First-principles data

- Y2PdGa2 (P4/mbm): r2SCAN L* (CIELAB colour) 78, colour parameter a* -5, CIELAB b* 17, chroma (C*$_{ab}$) 17
- Sr$_{2}$Pt$_{2}$Al intermetallic (C2/c, No. 15): r2SCAN L* (CIELAB colour) 81, colour parameter a* -3, CIELAB b* 7, chroma (C*$_{ab}$) 8
- mercury niobium fluoride Hg$_{2}$NbF$_{6}$ (P-31m, No. 162): r2SCAN+rVV10 L* (CIELAB colour) 34, colour parameter a* 4, CIELAB b* -25, chroma (C*$_{ab}$) 25
- NiRh3As2 (Ibam): r2SCAN L* (CIELAB colour) 76, colour parameter a* 2, CIELAB b* 0.00, chroma (C*$_{ab}$) 2
- Sn3Te2S (C2/c): r2SCAN+rVV10 L* (CIELAB colour) 85, colour parameter a* -2, CIELAB b* 0.00, chroma (C*$_{ab}$) 2
- Ba$_{3}$Mg$_{2}$In intermetallic (Cmmm, No. 65): r2SCAN L* (CIELAB colour) 80, colour parameter a* 0.00, CIELAB b* 6, chroma (C*$_{ab}$) 6
- Ag$_{4}$Au$_{2}$Bi$_{3}$ intermetallic (C2/m, No. 12): r2SCAN L* (CIELAB colour) 85, colour parameter a* 0.00, CIELAB b* 1, chroma (C*$_{ab}$) 1
- Nb5Ga4 (P63/mcm): r2SCAN L* (CIELAB colour) 77, colour parameter a* 3, CIELAB b* 2, chroma (C*$_{ab}$) 4
- NiPd$_{2}$Pt intermetallic (P4/mmm, No. 123): r2SCAN L* (CIELAB colour) 89, colour parameter a* -1, CIELAB b* 5, chroma (C*$_{ab}$) 6
- Ca5Ga2 (Ibam): r2SCAN L* (CIELAB colour) 81, colour parameter a* 0.00, CIELAB b* 0.00, chroma (C*$_{ab}$) 0.00
- SrCa$_{3}$Ni intermetallic (Pmn2$_{1}$, No. 31): r2SCAN+rVV10 L* (CIELAB colour) 85, colour parameter a* 0.00, CIELAB b* 5, chroma (C*$_{ab}$) 5
- zirconium manganese silicide ZrMn$_{2}$Si$_{2}$ (I4/mmm, No. 139): r2SCAN L* (CIELAB colour) 77, colour parameter a* 0.00, CIELAB b* 7, chroma (C*$_{ab}$) 7
- Sc2OsRh (Fm-3m): r2SCAN L* (CIELAB colour) 70, colour parameter a* 14, CIELAB b* 2, chroma (C*$_{ab}$) 14
- tungsten boride W$_{4}$B$_{3}$ (C2/m, No. 12): r2SCAN L* (CIELAB colour) 79, colour parameter a* 4, CIELAB b* 10, chroma (C*$_{ab}$) 10
- La$_{2}$Pd$_{4}$Ge$_{3}$Bi (P-4m2, No. 115): r2SCAN L* (CIELAB colour) 75, colour parameter a* -3, CIELAB b* 10, chroma (C*$_{ab}$) 10
- ScMg$_{2}$Zn$_{3}$ intermetallic (P-3m1, No. 164): r2SCAN L* (CIELAB colour) 81, colour parameter a* 4, CIELAB b* 3, chroma (C*$_{ab}$) 5
- Hf$_{5}$Co$_{2}$Au intermetallic (I4/mcm, No. 140): r2SCAN L* (CIELAB colour) 79, colour parameter a* 2, CIELAB b* 5, chroma (C*$_{ab}$) 5
- TaIr$_{2}$Zn intermetallic (Pmmm, No. 47): r2SCAN L* (CIELAB colour) 77, colour parameter a* 1, CIELAB b* 1, chroma (C*$_{ab}$) 2
- Mg$_{2}$RhIr$_{2}$Zn$_{5}$ intermetallic (P4/mbm, No. 127): r2SCAN L* (CIELAB colour) 73, colour parameter a* 0.00, CIELAB b* 2, chroma (C*$_{ab}$) 2
- lanthanum palladium germanide La$_{5}$PdGe$_{2}$ (Pbam, No. 55): r2SCAN L* (CIELAB colour) 76, colour parameter a* 2, CIELAB b* 2, chroma (C*$_{ab}$) 3
- Ag5Se2F (Cm): r2SCAN L* (CIELAB colour) 64, colour parameter a* 1, CIELAB b* 3, chroma (C*$_{ab}$) 3